Computed values

formula, space group, functional, interband ε_2 at 3 eV, interband ε_2 at 5 eV
tetragonal intermetallic CrPd3Pt4, #139, r²SCAN, 12, 4.8